* ZnInAlTe2Se2 (C2): r²SCAN+rVV10 CBM effective mass 0.21 m0